DFT results

## Hf4InGaC2 (space group P-6m2, #187)
SevenNet-0 (machine-learned potential) results
elastic constant C44: 44.64 GPa
Poisson's ratio (Hill average): 0.325
longitudinal speed of sound in a polycrystal: 4.122 km/s
transverse speed of sound in a polycrystal: 2.101 km/s
elastic Debye temperature: 271.0 K

## AgScSnSe3 (space group Pnma, #62)
r²SCAN + spin-orbit coupling results
valence spin splitting: 0.00 meV
valence spin splitting coefficient α: 0.00 eV Å
conduction spin splitting: 0.00 meV
conduction spin splitting coefficient α: 0.00 eV Å

## ScTiCo2 (space group Fm-3m)
r2SCAN results
shear modulus: 78 GPa
Young's modulus: 194 GPa

## HfZrSeS5 (space group Pm, #6), at T = 600 K
r²SCAN+rVV10 results
frequency below which heat is carried in 100 nm grains (50%): 62 cm-1
frequency below which heat is carried in 100 nm grains (90%): 149 cm-1

## HfZrO4 (space group Pc, #7), Sr-on-Hf substitution next to an Y-on-Zr substitution, alloy in an ordered configuration
PBE0 results
transition level above valence band (-1/-3): 1.75 eV

## Mg2Rh5GeSi2 (space group P4/mbm, #127)
r2SCAN results
interband ε2 (3 eV): 12
interband ε2 (5 eV): 8.3

## Bi2TeO6 (space group P21/c), Sn on Bi's site
r²SCAN with HSE06 band edges results
transition level above valence band (+1/-1): 2.51 eV
transition level below conduction band (+1/-1): 2.40 eV

## Pd3B (010) grown on Na2Se (111)
r²SCAN+rVV10 results
remark: this method failed a lab check: work of separation
work of separation: 1.02 J/m²

## CaMn(PO4)2 (space group P-3, #147)
r²SCAN+U results
mean Bader charge (Ca): 1.71 e
mean Bader charge (Mn): 2.14 e
mean Bader charge (P): 3.88 e
mean Bader charge (O): -1.45 e

## Ba2BiFeS5 (space group Pnma, #62)
r²SCAN+rVV10 and HSE06 results
static dielectric constant: 14.3

## HfZr4TiSi4 (space group P4/m)
r2SCAN results
sizes of spin moments (with spin-orbit coupling, Ti): 0.83 μB

## BaSrMgS3 (space group Pnma, #62), at T = 300 K
r²SCAN+rVV10 results
lattice thermal conductivity: 2.3 W/(m K)
isotopically pure lattice thermal conductivity: 2.3 W/(m K)
lattice thermal conductivity in 100 nm grains: 1.6 W/(m K)
lattice thermal diffusivity: 1.6 mm²/s
isochoric heat capacity: 1.48 MJ/(m³ K)
heat capacity weighted anharmonic linewidth percent of frequency: 1.9

## sulvanite (Cu3VS4)
r²SCAN+rVV10 results
remark: the highest polar mode's
TO phonon at Γ: 451 cm⁻¹

## EuHfO3Cl (space group C2/m, #12)
HSE06 results
theoretical least direct gap: 3.14 eV

## HfZrRh4 (space group F-43m)
r2SCAN results
volume: 16.3 Å³/atom

## CsBr2Cl6 (space group C2/c, #15)
r²SCAN+rVV10 results
volume: 30.4 Å³/atom